crystal  case  lab value  method  lowest optical phonon at the zone centre (negative if imaginary) [cm⁻¹]  mean electronic relative permittivity  long-wavelength refractive index (mean over directions)
antiferroelectric potassium cyanide  sheared by +4.5% between the [001] and [100] axes  unstrained KCN (cubic, Fm-3m): refractive index = 1.41 (at 589 nm)  GGA-PBEsol  53.69  2.114  1.454